{"compound": "monoclinic Ba6O15Pd5", "space_group": "C2", "method": "DFT-r2SCAN", "energy above hull [meV/atom]": 2, "cohesive energy [eV/atom]": 4.70, "density [g/cm³]": 6.61}
{"compound": "CaGeMgO4 olivine", "method": "DFT-r2SCAN", "energy above hull [meV/atom]": 0.0, "cohesive energy [eV/atom]": 5.40, "density [g/cm³]": 3.73}
{"compound": "monoclinic F8Pu2Rb", "space_group": "C2/m", "method": "DFT-r2SCAN", "energy above hull [meV/atom]": 0.0, "cohesive energy [eV/atom]": 5.21, "density [g/cm³]": 7.01, "formation energy with spin-orbit coupling [eV/atom]": -3.919}
{"compound": "triclinic C12H34N2Nd2O26P4", "space_group": "P-1", "method": "r2SCAN+rVV10", "remark": "4f levels left out", "energy above hull [meV/atom]": 138, "density [g/cm³]": 2.28}
{"compound": "orthorhombic Bi3O7Sn", "space_group": "C2221", "method": "DFT-r2SCAN", "energy above hull [meV/atom]": 67, "cohesive energy [eV/atom]": 4.07, "density [g/cm³]": 8.85, "formation energy with spin-orbit coupling [eV/atom]": -1.210}
{"compound": "triclinic Am2(C2O4)3·6H2O", "space_group": "P-1", "method": "r2SCAN+rVV10", "energy above hull [meV/atom]": 29, "cohesive energy [eV/atom]": 4.90, "density [g/cm³]": 3.75, "formation energy with spin-orbit coupling [eV/atom]": -1.463}
{"compound": "SrZn2Sb2", "space_group": "Pnma", "method": "r2SCAN+rVV10", "energy above hull [meV/atom]": 18, "cohesive energy [eV/atom]": 2.76, "density [g/cm³]": 5.90, "formation energy with spin-orbit coupling [eV/atom]": -0.574}
{"compound": "triclinic BrIPdTe", "space_group": "P-1", "method": "r2SCAN+rVV10", "energy above hull [meV/atom]": 7, "cohesive energy [eV/atom]": 2.83, "density [g/cm³]": 6.32, "formation energy with spin-orbit coupling [eV/atom]": -0.344}
{"compound": "La2SiO4(CN2)", "space_group": "P21/c", "method": "DFT-r2SCAN", "energy above hull [meV/atom]": 0.0, "cohesive energy [eV/atom]": 6.72, "density [g/cm³]": 5.06}
{"compound": "monoclinic GeO6PdSb", "space_group": "C2/c", "method": "DFT-r2SCAN", "energy above hull [meV/atom]": 78, "cohesive energy [eV/atom]": 4.29, "density [g/cm³]": 6.73, "formation energy with spin-orbit coupling [eV/atom]": -1.227}
{"compound": "KBa3RuO6", "space_group": "R-3c", "method": "DFT-r2SCAN", "energy above hull [meV/atom]": 0.0, "cohesive energy [eV/atom]": 5.07, "density [g/cm³]": 5.80}
{"compound": "orthorhombic diholmium trisulfide (Ho2S3)", "space_group": "Pnma", "method": "DFT-r2SCAN", "remark": "4f levels left out", "energy above hull [meV/atom]": 14, "density [g/cm³]": 6.69, "experiment": "Ho2S3 (monoclinic, P21/m): density 5.92 g/cm³"}